DFT results

Within r²SCAN, hexagonal rhenium diboride is found to have a unit cell volume (Z = 2) of 54.48 Å³. KInS<sub>2</sub> [No. 15] was studied in r²SCAN+rVV10, where its unit cell volume equals 1774 Å³, its number of formula units Z equals 16 and its volume per atom equals 27.72 Å³. GaAl<sub>3</sub>B<sub>2</sub>N<sub>6</sub> [No. 156] was studied in PBE, where its unit cell volume equals 111.8 Å³ and its number of formula units Z equals 1. FeSnO2F2 [I41md] was studied in r²SCAN+U, where its unit cell volume equals 293.8 Å³ and its number of formula units Z equals 4. europium(III) tungstate (Eu<sub>2</sub>W<sub>3</sub>O<sub>12</sub>) [No. 15] was studied in r²SCAN+D4, where its unit cell volume equals 939.1 Å³ and its number of formula units Z equals 4. Ni<sub>4</sub>SiGe [No. 187] was studied in RPBE, where its unit cell volume equals 70.60 Å³ and its number of formula units Z equals 1. Within PBEsol, PdSn<sub>4</sub> [No. 68] is found to have a unit cell volume (Z = 4) of 471.2 Å³. LiZnPS4 [I-4] was studied in r²SCAN, where its unit cell volume equals 298.9 Å³, its number of formula units Z equals 2 and its volume per atom equals 21.35 Å³. Within AM05, chalcopyrite copper indium sulfide is found to have a unit cell volume of 340.0 Å³ and a number of atoms in the cell of 16. alpha-ThSi2-type lanthanum disilicide was studied in HSE06, where its unit cell volume equals 259.8 Å³ and its number of atoms in the cell equals 12. hafnium pentatelluride (HfTe<sub>5</sub>) [No. 8] was studied in rVV10, where its unit cell volume (12 atoms) equals 400.6 Å³ and its volume per atom equals 33.38 Å³. Within MACE-MPA-0 (machine-learned potential), Nb<sub>2</sub>ZrN<sub>3</sub> [No. 164] is found to have a unit cell volume (Z = 2) of 134.9 Å³ and a volume per atom of 11.24 Å³. Within PBEsol, Cs2GeSeTe [P21/m] is found to have a unit cell volume (Z = 2) of 418.5 Å³. Pu<sub>3</sub>PtIn<sub>3</sub>Ge<sub>2</sub> [No. 189] was studied in r²SCAN, where its unit cell volume (Z = 1) equals 206.7 Å³. Within PBEsol, LaIrGe [P63/mmc] is found to have a unit cell volume (6 atoms) of 130.5 Å³. V<sub>4</sub>GeSn<sub>3</sub> [No. 8] was studied in r²SCAN, where its unit cell volume (16 atoms) equals 318.0 Å³. Within PBEsol, Zr<sub>2</sub>SbS [No. 160] is found to have a unit cell volume (hexagonal axes) of 242.4 Å³ and a number of atoms in the cell of 12. Within r²SCAN+D3(BJ), C<sub>8</sub>H<sub>6</sub>O<sub>2</sub> [No. 14] (remark: doubtful: the cell may not be fully relaxed) is found to have a unit cell volume of 317.8 Å³ and a number of atoms in the cell of 32. Within revPBE+D3, ErAu<sub>2</sub> [No. 139] is found to have a unit cell volume (Z = 2) of 118.0 Å³. Within r²SCAN, tungsten(VI) oxide (WO<sub>3</sub>) [No. 173] is found to have a unit cell volume of 96.00 Å³ and a number of atoms in the cell of 8. Within r²SCAN, Sc2Pd3Ag3 [Pmmm] is found to have a unit cell volume (Z = 1) of 134.5 Å³. KVSe<sub>2</sub> [No. 194] was studied in SG4, where its unit cell volume equals 165.2 Å³ and its number of atoms in the cell equals 8. NaAgAs<sub>2</sub>Te<sub>4</sub> [No. 166] was studied in r²SCAN+rVV10, where its unit cell volume (hexagonal axes, Z = 3) equals 641.5 Å³ and its volume per atom equals 26.73 Å³. Within HSE06+D3, TlIn<sub>7</sub>P<sub>8</sub>S<sub>32</sub> [No. 82] is found to have a unit cell volume of 2221 Å³ and a number of formula units Z of 2. Within GFN1-xTB (tight binding), Ga<sub>2</sub>AlP<sub>2</sub>As [No. 139] is found to have a unit cell volume (12 atoms) of 216.2 Å³. Within LDA, Mg<sub>4</sub>GaSb [No. 166] is found to have a unit cell volume (hexagonal axes) of 428.0 Å³ and a number of formula units Z of 3. Within SevenNet-l3i5 (machine-learned potential), YLuCo2 [Pm] is found to have a unit cell volume (Z = 1) of 76.88 Å³ and a volume per atom of 19.22 Å³. Nb<sub>3</sub>C<sub>3</sub>Sb [No. 123] was studied in r²SCAN, where its unit cell volume (Z = 1) equals 98.00 Å³. Within vdW-DF2, WMo<sub>5</sub>N<sub>3</sub> [No. 156] is found to have a unit cell volume of 116.4 Å³, a number of formula units Z of 1 and a volume per atom of 12.94 Å³. Within r²SCAN, Be7FeAl8Si8N24 [P1] is found to have a unit cell volume of 441.1 Å³ and a number of formula units Z of 1. CoPtNi4 [P2/m] was studied in EAM (force field), where its unit cell volume equals 67.65 Å³ and its number of atoms in the cell equals 6. Y<sub>4</sub>IrAu<sub>3</sub> [No. 123] was studied in r²SCAN, where its unit cell volume (Z = 1) equals 178.0 Å³.